Simulation summary

Calculations on O replacing P (OP) in cubic ordered GaAs0.875P0.125 (F-43m) (at the chemical potential limit most favorable to the defect) with r²SCAN with HSE06 band edges yield a formation energy ΔEf with the Fermi level at the center of the bandgap of 2.56 eV.
With DFT-r2SCAN, we obtain for orthorhombic In4CuBa (Cmcm) a CIELAB lightness L* of 87, an a* (CIELAB colour) of 1, a b* coordinate in CIELAB colour space of 3 and a chroma C* of 3.
Calculations on orthorhombic PdZnCuO4 (Imma) with DFT-r2SCAN (remark: without LO-TO splitting) yield a highest phonon wavenumber at q = 0 (without LO–TO splitting) of 626 cm⁻¹.
With DFT-r2SCAN, we obtain for tetragonal SnZn4Pd3La2 (P-4m2) a plasma energy of 3.91 eV, an RMS Fermi velocity of 4.55 ×10⁵ m/s, a product of electrical resistivity ρ and carrier mean free path λ of 15.7 ×10⁻¹⁶ Ω m², a smallest intraband plasma frequency of 2.21 eV, a maximum plasma frequency of 4.53 eV and a ρ0λ along the best axis of 11.9 ×10⁻¹⁶ Ω m².
Calculations on Mn4Co8Al3Ge (R-3m) with DFT-r2SCAN yield a 11 component of the elastic stiffness tensor in Voigt notation of 389 GPa, a 12 component of the elastic stiffness tensor in Voigt notation of 122 GPa, a 13 component of the elastic stiffness tensor in Voigt notation of 90.0 GPa, a 33 component of the elastic stiffness tensor in Voigt notation of 422 GPa, a 44 component of the elastic stiffness tensor in Voigt notation of 102 GPa and a 14 component of the elastic stiffness tensor in Voigt notation of 43.8 GPa.
With DFT-r2SCAN, we obtain for tetragonal InRhNiTi (I-4m2) a volume of 15 Å^3/atom.
With DFT-r2SCAN, we obtain for tetragonal Ir5Mg3B2 (P4/mbm) a nearest-neighbour bond length d(Ir–B) of 2.14 Å, a nearest-neighbour bond length d(Mg–Ir) of 2.63 Å and a nearest-neighbour bond length d(Mg–B) of 2.64 Å.
Calculations on Ga2AlBAs4 (P-42m) with GW (G₀W₀@r²SCAN) yield a computed Eg of 1.1 eV.
With r²SCAN+U and HSE06, we obtain for ZnNiSnF6 (P312) a vibrational frequency with the highest IR intensity of 339 cm⁻¹, an infrared intensity IIR of the strongest IR-active phonon of 799 km/mol, a sum of IR intensities of 2779 km/mol and a wavenumber of the highest-lying longitudinal polar phonon of 470 cm⁻¹.
With DFT-PBEsol, we obtain for Ca replacing Sr (CaSr) (site 2 of 2) in trigonal Al2TaSr3O9 (P-3m1) (on 1 of 9 sublattice sites) an energy of substitution of 0.2 eV.
With perturbation theory (r²SCAN), we obtain for La3Au3Bi4 (I-43d) (temperature: 300, bands: hse06, carriers: holes, doping: 19) an ε∞ used in AMSET of 28.4.
Calculations on BaAuSn3 (I4mm) with DFT-r2SCAN yield a CIELAB lightness L* of 81, an a* (CIELAB colour) of 0.00, a b* coordinate in CIELAB colour space of 0.00 and a chroma C* of 1.
With PET-OMat-S (machine-learned potential), we obtain for FeTlAl (I4mm) a volume of 17 Å^3/atom.
Calculations on Cs5I4F (I4) with r²SCAN+rVV10 yield an average Cs Bader charge of 0.82 e, an average I Bader charge of -0.81 e and an average F Bader charge of -0.89 e.
Calculations on orthorhombic Bi2Ca2O7 (Imma) with DFT-HSE06 yield a computed direct gap Eg^dir of 1.90 eV, a computed band gap in the presence of spin-orbit coupling of 1.92 eV and a computed direct band gap with SOC of 1.92 eV.
Calculations on rhombohedral Al4Ni2Fe (R-3m) with r²SCAN + SOC yield a m_orb(Ni) for M ∥ a of 0.001 μB and a Ni orbital moment for magnetization along [0.50 1 0.26] of 0.002 μB.